First-principles data

r2SCAN with HSE06 band edges gives F at the Se position (F_Se) in KCuZrSe3 [Cmcm] (Wyckoff position 8f (0, 0.38, 0.55), at the chemical potential limit most favorable to the defect) (remark: further charges may be stable) a formation energy (EF = Eg/2) of 1.04 eV. r2SCAN+rVV10 gives La3BiS6 [R-3] a lanthanum phonon band centre of 109 cm-1, a bismuth phonon band centre of 83 cm-1 and a sulfur phonon band centre of 204 cm-1. PBEsol predicts that CaLaPt2Si4 [Amm2] has a Debye temperature from elastic wave velocities of 328.6 K. r2SCAN gives the Bi2O2Se(100) surface [C2/c] (slab thickness = 12.4 Å) a surface ionization potential (IP) of 4.6 eV. Experimentally, Bi2O2Se (I4/mmm) has a surface ionisation energy of 5.1 eV (n-type, valence band level). r2SCAN+rVV10 predicts that glassy silicon aluminum strontium zirconium oxynitride (Si0.31Al0.23Sr0.23Zr0.23O0.76N0.597) (remark: a learned potential made the glass; this method failed its lab check; its conductivities tend to be low) has a κAF at 600 K of 0.894 W/m·K. r2SCAN+rVV10 predicts that the zinc-blende ZnTe(331) surface (remark: may be polar) has a surface energy γ of 0.6 J/m^2. In experiments on ZnTe (F-43m), the surface energy is 0.56 J/m² ((110) face, fracture energy, fracture experiments). r2SCAN+rVV10 gives Cs2CeUSe6 [Fm-3m] a principal EFG component Vzz at the Cs site of 0.00 ×10²¹ V/m², a principal EFG component Vzz at the Ce site of 0.00 ×10²¹ V/m², a principal EFG component Vzz at the U site of 0.00 ×10²¹ V/m², a principal EFG component Vzz at the Se site of -1.59 ×10²¹ V/m² and an EFG asymmetry (Se) of 0.00. r2SCAN gives HfFeIr4Zn2 [P4/mmm] an ωp of 3.61 eV, a root mean square (RMS) electron velocity on the Fermi surface of 6.26 ×10⁵ m/s, a bulk resistivity × electron mean free path of 24.3 ×10⁻¹⁶ Ω m², a plasma frequency along the direction where it is lowest of 3.51 eV, a maximum plasma frequency of 3.66 eV and a best-axis ρλ of 23.7 ×10⁻¹⁶ Ω m². r2SCAN predicts that cubic K2LiAlF6 has a high-frequency dielectric constant of 2.03, a lattice contribution to the static dielectric constant of 4.87, an optical index n of 1.42, a birefringence of 0.000, a below-gap reflectance of 0.031 and a clamped-ion polarisability of 7.27 Å³ per formula unit. In the lab, K2LiAlF6 (phase not stated) shows a refractive index of 1.39 (single crystal, at 589 nm, along c). r2SCAN gives YOF [Pbca] a B0 of 144 GPa. r2SCAN gives VWZr2C4 [R-3m] a formation energy from the elements of -0.6 eV/atom. PBEsol predicts that Rb3NaS2 [P-4m2] has an average ε∞ of 3.399, a long-wavelength index of refraction (isotropic average) of 1.844 and a lowest zone-centre optic mode frequency (negative when imaginary) of 44.35 cm-1. r2SCAN predicts that La3Fe2Si4 [C2/m] has an elastic tensor component C46 of -5.9 GPa. r2SCAN predicts that the (10-11) surface of NiAs-type PtSb [P63/mmc] has a workfunction of 4.6 eV. r2SCAN predicts that Pd4Pt5Cu [P4/mmm] has a resistivity–mean free path product along the worst axis of 8.37 ×10⁻¹⁶ Ω m² and a current spin polarisation P of 8 %. r2SCAN gives Cu2C5NH4SCl [Pc] an elastic tensor component C44 of 11.8 GPa, an elastic tensor component C55 of 9.2 GPa, an elastic tensor component C66 of 6.3 GPa, an elastic tensor component C15 of -4.1 GPa, an elastic tensor component C25 of -6.0 GPa and an elastic tensor component C35 of -5.3 GPa.